At the GGA-PBEsol level, cubic cadmium indium sulfide shows a unit cell volume (56 atoms) of 1272 Å³.
According to SevenNet-l3i5 (machine-learned potential), SnSc6GeSe4 (C2/m) has a conventional cell volume of 514.1 Å³, a number of formula units Z of 2 and a volume per atom of 21.42 Å³.
According to r2SCAN+rVV10, InY3Te6 (Cmc21) has a conventional cell volume (40 atoms) of 1323 Å³.
At the optB86b-vdW level, In4Pd (P4/nbm) shows a volume of the unit cell (10 atoms) of 237.0 Å³.
According to r²SCAN, ZrTiC (R3m) has a cell volume (hexagonal axes) of 136.5 Å³ and a number of atoms in the cell of 9.
According to EAM (force field), CoFe (P-6m2) has a unit-cell volume of 22.52 Å³ and a number of formula units Z of 1.
According to GGA-PBE, SnSiO4 (Cc) has a cell volume V of 431.6 Å³ and a number of atoms in the cell of 24.
At the GGA-PBE level, Al3RhGd2 (P63/mmc) shows a volume of the conventional unit cell (Z = 2) of 235.9 Å³.